DFT results

## HgScAu2Si2 (P-6m2), +1.5% biaxial strain in the (0001) plane
HSE results
lowest optical phonon frequency at Γ (imaginary shown as negative): 60.92 cm^-1

## Cd$_2$Sn$_2$S$_3$Te (Amm2), using the Pb$_2$Sn$_2$S$_3$Te cell parameters
r2SCAN+rVV10 results
lowest optical phonon frequency at Γ (imaginary shown as negative): -79.58 cm^-1

## Sr$_2$MnSnO$_6$ (I4/m), +2.4% (001) biaxial strain, out-of-plane dimension fixed
GGA-PBEsol results
lowest optical phonon frequency at Γ (imaginary shown as negative): -77.22 cm^-1

## InAl$_3$PSb$_3$ (R3m), ε_[11$\bar{2}$0] = -1%, uniaxial
HSE results
lowest optical phonon frequency at Γ (imaginary shown as negative): 42.82 cm^-1

## InGa2P2Sb (Imm2)
PET-OMAD-S (machine-learned potential) results
lowest optical phonon frequency at Γ (imaginary shown as negative): 51.22 cm^-1

## IrNi2InB (P4/mmm)
HSE results
lowest optical phonon frequency at Γ (imaginary shown as negative): 91.64 cm^-1

## MgTiRhTl (F$\bar{4}$3m)
GGA-PBEsol results
lowest optical phonon frequency at Γ (imaginary shown as negative): 143.7 cm^-1
signed birefringence (n$_ε$ − n$_ω$): 0.000

## MgLaNi$_2$Sb$_2$ (P$\bar{3}$m1)
GGA-PBEsol results
lowest optical phonon frequency at Γ (imaginary shown as negative): 77.88 cm^-1

## Ga4PAsSb2 (Pmm2), -1.5% uniaxial strain along [010]
SevenNet-0+D3(BJ) (machine-learned potential) results
lowest optical phonon frequency at Γ (imaginary shown as negative): 49.99 cm^-1

## CaSn$_2$Br$_6$ (C2/m)
rVV10 results
lowest optical phonon frequency at Γ (imaginary shown as negative): 10.84 cm^-1

## γ-Si$_3$N$_4$, (111) in-plane biaxial strain of +2%
GGA-PBEsol results
lowest optical phonon frequency at Γ (imaginary shown as negative): 296.6 cm^-1

## BaAg2Si2 (I4/mmm), +1% biaxial strain in the (110) plane
HSE results
lowest optical phonon frequency at Γ (imaginary shown as negative): 68.98 cm^-1

## Sc2S3 (Immm)
DFT-LDA results
lowest optical phonon frequency at Γ (imaginary shown as negative): 118.3 cm^-1

## Ta$_2$NbCN$_2$ (Imm2)
GGA-PBEsol results
lowest optical phonon frequency at Γ (imaginary shown as negative): 133.2 cm^-1
electron-phonon coupling constant λ: 0.320
300 K electron mean free path: 8.988 nm

## CaInZnSi$_2$ (I$\bar{4}$m2)
GGA-PBEsol results
lowest optical phonon frequency at Γ (imaginary shown as negative): 58.15 cm^-1

## GaB$_2$P$_3$ (P3m1)
MACE-MPA-0 (machine-learned potential) results
lowest optical phonon frequency at Γ (imaginary shown as negative): 102.6 cm^-1

## ScIrGa$_2$ (Cmcm), external pressure of 4.5 GPa
GGA-PBEsol results
lowest optical phonon frequency at Γ (imaginary shown as negative): 60.40 cm^-1

## Zn$_4$AsPN$_6$ (Cm), (010) in-plane biaxial strain of +1%
r²SCAN results
lowest optical phonon frequency at Γ (imaginary shown as negative): 125.5 cm^-1
mean clamped-ion dielectric constant: 5.408
directionally averaged long-wavelength refractive index: 2.325

## LuCo$_2$Ge$_2$ (I4/mmm)
BLYP results
lowest optical phonon frequency at Γ (imaginary shown as negative): 82.70 cm^-1

## MgZrZn$_2$ (P4/mmm)
SOGGA results
lowest optical phonon frequency at Γ (imaginary shown as negative): 127.9 cm^-1

## CaIn2P2 (R-3m)
r²SCAN results
lowest optical phonon frequency at Γ (imaginary shown as negative): 65.80 cm^-1

## LaTi$_2$InC (P4/mmm), using the LaTi$_2$AlC cell parameters
HSE results
remark: doubtful
lowest optical phonon frequency at Γ (imaginary shown as negative): -53.36 cm^-1

## TiTe$_2$ (P6$_3$mc), +4.5% (0001) biaxial strain, out-of-plane dimension fixed
r2SCAN+D3(BJ) results
lowest optical phonon frequency at Γ (imaginary shown as negative): 16.12 cm^-1

## Nb$_4$GaC$_2$As (P$\bar{6}$m2)
PET-OMAD-S (machine-learned potential) results
lowest optical phonon frequency at Γ (imaginary shown as negative): 94.58 cm^-1

## GaAl2BP4 (P3m1)
optB88-vdW results
lowest optical phonon frequency at Γ (imaginary shown as negative): 89.26 cm^-1

## Ru$_5$Ga (Cmmm), using the Fe$_5$Ga cell parameters
r²SCAN results
lowest optical phonon frequency at Γ (imaginary shown as negative): 93.96 cm^-1

## BaIr2BAs (I4mm)
PET-OMat-S (machine-learned potential) results
lowest optical phonon frequency at Γ (imaginary shown as negative): 70.25 cm^-1

## RuW2C2N (Amm2)
GGA-PBEsol results
lowest optical phonon frequency at Γ (imaginary shown as negative): 34.96 cm^-1

## TlAuI2 (C2/m), +0.5% uniaxial strain along [001]
GGA-PBEsol results
lowest optical phonon frequency at Γ (imaginary shown as negative): 27.89 cm^-1
mean clamped-ion dielectric constant: 6.493
directionally averaged long-wavelength refractive index: 2.548

## CaZnP (C2/m), ε_[010] = +1%, uniaxial
r²SCAN results
lowest optical phonon frequency at Γ (imaginary shown as negative): 121.0 cm^-1

## ZnCN$_2$ (R$\bar{3}$m)
PET-OMat-S (machine-learned potential) results
lowest optical phonon frequency at Γ (imaginary shown as negative): 154.5 cm^-1

## SrAu3 (R-3m)
GGA-PBEsol results
lowest optical phonon frequency at Γ (imaginary shown as negative): 37.57 cm^-1
basal-plane ρ$_e$-ph at 300 K: 19.82 micro-ohm cm
phonon-limited electrical resistivity ρ$_c$ at 300 K: 103.4 micro-ohm cm
electron-phonon coupling constant λ: 0.726
300 K electron mean free path: 6.239 nm